DFT results

## Pd7Tl (#139)
GFN1-xTB (tight binding) results
volume of the conventional unit cell: 265.6 Å³
number of atoms in the cell: 16

## BaRe2Ir4P2 (#123)
DFT-r2SCAN results
conventional cell volume (Z = 1): 155.8 Å³

## Ti2Cd (#69)
WC results
volume of the unit cell: 212.9 Å³
number of atoms in the cell: 12

## La14Ti12O45 (P1)
r2SCANh results
unit-cell volume: 871.9 Å³
number of atoms in the cell: 71
volume per atom: 12.28 Å³

## 1T-SnSe2 (P-3m1)
r2SCAN+rVV10 results
unit cell volume: 78.92 Å³
number of atoms in the cell: 3

## KP (P212121)
PET-OMAD-S (machine-learned potential) results
cell volume V: 434.3 Å³
number of atoms in the cell: 16

## KNaHgTe2 (#156)
DFT-r2SCAN results
conventional cell volume (5 atoms): 172.5 Å³

## cubic GaP
DFT-PBEsol results
cell volume V: 160.6 Å³
number of formula units Z: 4

## hexagonal LiIO3
B3LYP results
unit cell volume: 141.7 Å³
number of atoms in the cell: 10
volume per atom: 14.17 Å³

## antiperovskite Sc3BPb
DFT (LDA) results
volume of the unit cell (5 atoms): 95.46 Å³

## tetragonal KO2 (#139)
vdW-DF-cx results
cell volume: 100.6 Å³
number of atoms in the cell: 6

## NbMoCo5Al (#38)
DFT-HSE06 results
unit-cell volume: 188.2 Å³
number of formula units Z: 2

## tetragonal BaWO4
revPBE results
unit cell volume (Z = 4): 433.2 Å³

## LiTlMoO4 (#146)
DFT-r2SCAN results
cell volume V (hexagonal axes): 382.0 Å³
number of formula units Z: 3

## ZnAu2SnTe4 (I-42m)
r2SCAN+rVV10 results
unit-cell volume: 497.4 Å³
number of atoms in the cell: 16

## BaSrHfZrO6 (#10)
SevenNet-l3i5 (machine-learned potential) results
cell volume V: 147.3 Å³
number of atoms in the cell: 10

## RhSn2 (#140)
optB86b-vdW results
cell volume (12 atoms): 237.8 Å³

## Bi2Te3 (C2/m)
r2SCAN+D4 results
unit cell volume (Z = 4): 717.8 Å³

## tetragonal CsAuI3
DFT-PBE results
volume of the conventional unit cell: 896.2 Å³
number of formula units Z: 4

## Pt2TeSe4 (#2)
r2SCAN+rVV10 results
volume of the unit cell (Z = 9): 1520 Å³

## Ce2Y3PuS6 (#12)
DFT-r2SCAN results
cell volume (Z = 2): 536.9 Å³

## chalcopyrite ZnSnP2
PBEsol, at 300 K with vibrations, on the crystal relaxed again in that results
unit cell volume: 359.0 Å³
number of atoms in the cell: 16

## TiCSi2O8 (P3)
DFT-PBE results
unit cell volume: 190.3 Å³
number of atoms in the cell: 12

## AuAlSe2 (R-3m)
r2SCAN+rVV10 results
volume of the conventional unit cell (hexagonal axes, 12 atoms): 270.4 Å³
volume per atom: 22.53 Å³

## Cr3Ni3SiP2 (#189)
DFT-r2SCAN results
unit-cell volume (Z = 1): 108.2 Å³

## Ti4ZnAl11 (P4/mmm)
DFT-r2SCAN results
cell volume (Z = 1): 245.9 Å³

## rock salt InN
DFT-PBEsol results
unit cell volume: 100.0 Å³
number of atoms in the cell: 8

## Ti2W (#11)
DFT-r2SCAN results
volume of the conventional unit cell: 396.0 Å³
number of atoms in the cell: 24
volume per atom: 16.50 Å³

## BaSr2LaO4 (#8)
MACE-MPA-0 (machine-learned potential) results
unit-cell volume: 306.0 Å³
number of atoms in the cell: 16

## GeSb2S2Te2 (R3m)
vdW-DF3-opt1 results
unit cell volume (hexagonal axes): 556.4 Å³
number of formula units Z: 3

## La6ZnIn (I4/mmm)
SevenNet-l3i5 (machine-learned potential) results
remark: doubtful: it relaxed to a cell whose proportions differ from the given one's by over 8%
conventional cell volume (Z = 2): 537.6 Å³

## CrVMoO7 (#2)
DFT-PBE results
unit cell volume: 285.0 Å³
number of formula units Z: 2